DFT results

| formula | space group | system | method | remark | result |
|---|---|---|---|---|---|
| uranium borocarbide (UBC) | Cmcm | - | r2SCAN | - | formation energy -0.52 eV per atom |
| SrBi$_2$O$_6$ | P6$_3$/mcm | - | HSE06 | - | high-frequency dielectric constant ε$_∞$ 3.77; optical refractive index 1.94; Δn 0.290; normal-incidence reflectivity from ε$_∞$ 0.102; electronic polarizability 16.7 Å³ per formula unit |
| Zr$_2$Ga$_3$ | Fdd2 | - | r2SCAN | - | magnetic moment 0.00 μB/atom |
| Li7Zr16N24 | Pmmm | - | r2SCAN | - | B$_0$ 187 GPa |
| Cu$_2$NiSiO$_5$ | C2/m | - | r2SCAN+U | - | spacing between the uppermost valence band and the next one of like spin 0.00 eV |
| AuNiIn | F$\bar{4}$3m | - | PBEsol | - | softest optical mode frequency at q = 0 (negative if unstable) 125.1 cm-1 |
| Nb$_2$VO$_4$ | Pnnm | - | r2SCAN+U | - | maximum magnetic moment on an individual atom 2.21 μB; saturation magnetic polarisation J$_s$ 0.00 T; FM stabilisation energy against the most favourable competing order -130 meV per magnetic atom |
| VCrPt$_4$ | Pmmm | uniaxial ε_[010] = +3%, ε$_⊥$ = 0 | SevenNet-l3i5 (machine-learned potential) | - | softest optical mode frequency at q = 0 (negative if unstable) 46.72 cm-1 |
| LiCaMgSiN$_3$ | C2/m | - | r2SCAN | - | frequency of the strongest IR mode 876 cm-1; intensity of the strongest IR band 1219 km/mol; IR intensity summed over all modes 6485 km/mol; highest polar LO phonon frequency 983 cm-1 |
| Hf3Si3N8 | R3 | +4.5% biaxial strain in the (0001) plane | PBEsol | - | calculated VBM–CBM gap 2.53 eV |
| Ba$_4$Mg(CN$_2$)$_4$F$_2$ | P2$_1$/c | - | r2SCAN | - | m*$_{DOS}$ (electrons) 2.8 m_e; 300 K effective density of conduction-band states N$_C$ 1.2e+20 cm⁻³; ΔE to next CB 0.01 eV; hole effective mass 2.3 m_e; DOS effective mass m*$_{DOS}$ (holes) 2.3 m_e; effective valence band density of states (300 K) 8.6e+19 cm⁻³ |
| TaNb$_{14}$Rh | P4/mmm | - | r2SCAN | - | calculated VBM–CBM gap 0.00 eV |
| Ti$_3$Pd$_4$As$_4$ | Pm | - | r2SCAN | - | elastic modulus c$_{46}$ -0.2 GPa |
| ordered Sn$_{0.5}$Ge$_{0.5}$ | Imm2 | [010], [100] shear strain component = +2.25% | PET-MAD-S 1.6+D3(BJ) (machine-learned potential) | without LO-TO splitting | highest Γ-point phonon frequency 250 cm-1 |
| K2CdTe2 | Ibam | - | r2SCAN | - | electronic contribution to the dielectric constant from r2SCAN 4.54 |
| CoCr2SeS3 | Imm2 | - | r2SCAN shifted to the HSE06 gap | - | calculated absorption threshold measured from the band-gap energy 0.50 eV; direct absorption edge (α = 10 μm⁻¹) 1.98 eV; α$_{direct}$ at λ = 589 nm 40 per μm; theoretical maximum power conversion efficiency of a 0.5 μm thick solar cell from direct absorption 17.5 % |
| Zr2SbP | P63/mmc | - | HSE06+SOC | - | undoped electrical conductivity over relaxation time at 300 K 120 ×10¹⁸ per Ω m s; undoped electrical conductivity over relaxation time at 600 K 120 ×10¹⁸ per Ω m s; undoped electrical conductivity over relaxation time at 900 K 130 ×10¹⁸ per Ω m s |
| HfPd$_6$Sn | P4/mmm | - | r2SCAN | - | interband contribution to ε$_2$ at 0.5 eV 11; interband contribution to ε$_2$ at 0.75 eV 13; interband contribution to ε$_2$ at 1 eV 31; interband contribution to ε$_2$ at 1.25 eV 48; interband contribution to ε$_2$ at 1.5 eV 39; interband contribution to ε$_2$ at 2 eV 27 |
| HfZrS6 | Pm | - | r2SCAN+rVV10 shifted to the HSE06 gap | - | calculated absorption threshold measured from the band-gap energy 0.35 eV; direct absorption edge (α = 10 μm⁻¹) 2.72 eV; α$_{direct}$ at λ = 589 nm 0.30 per μm; theoretical maximum power conversion efficiency of a 0.5 μm thick solar cell from direct absorption 15.1 % |
| CaCoF$_4$ | Cmmm | - | r2SCAN+U shifted to the HSE06 gap | - | direct absorption edge (α = 1 μm⁻¹) 6.53 eV; calculated absorption threshold measured from the band-gap energy 1.32 eV; direct absorption edge (α = 10 μm⁻¹) 7.53 eV; α$_{direct}$ at λ = 589 nm 0.00 per μm; theoretical maximum power conversion efficiency of a 0.5 μm thick solar cell from direct absorption 0.0 % |
| TiCrC | R3m | - | r2SCAN | - | average DOS within approximately ±0.4 eV of the Fermi level 0.842 states/eV per atom |
| CaFeCuAs2 | P3m1 | - | r2SCAN | - | maximum magnetic moment on an individual atom 3.17 μB; saturation magnetic polarisation J$_s$ 0.00 T; absolute value of the spin polarization at E$_F$ 0.00 %; FM stabilisation energy against the most favourable competing order -280 meV per magnetic atom |
| LiTlCl$_4$ | C2/m | - | r2SCAN+rVV10 | - | energy above the convex hull 1 meV per atom; E$_{coh}$ per atom 2.87 eV per atom; volumetric mass density 4.11 g/cc; ΔE$_f$ with SOC -1.319 eV per atom |
| L21 YPd$_2$Sn (110) | - | 7.1 Å thick layer | HSE06 | doubtful: it includes the strain energy of another functional's geometry | surface energy γ 1.07 J/m2 |